Rb2NaCmBr6 (space group Fm-3m); r²SCAN+rVV10; field gradient Vzz (Rb) 0.00 ×10²¹ V/m²; field gradient Vzz (Na) 0.00 ×10²¹ V/m²; field gradient Vzz (Cm) 0.00 ×10²¹ V/m²; field gradient Vzz (Br) 5.71 ×10²¹ V/m²; field gradient's asymmetry (Br) 0.00; quadrupole coupling size (Br) 42.6 MHz
Sc4VRu5 (space group P4/mmm); r²SCAN; field gradient Vzz (V) -0.56 ×10²¹ V/m²; field gradient's asymmetry (V) 0.00; quadrupole coupling size (V) 0.699 MHz; highest NQR line (V) 0.150 MHz